tetragonal Cs2ScI5 (P4/mmm, No. 123), uniaxial strain ∥ [001]: +1.5% / HSE06 hybrid DFT / mean transverse strain: -0.303 %